{"formula": "Cd3Hg3Se2Te4", "sg": "Cm", "xc": "r²SCAN", "cell volume V [Å³]": 796.2, "number of formula units Z": 2, "volume per atom [Å³]": 33.18}
{"formula": "tetragonal BaLi2SiTe4", "sg": "I-42m", "xc": "r²SCAN", "cell volume V (16 atoms) [Å³]": 510.4, "volume per atom [Å³]": 31.90}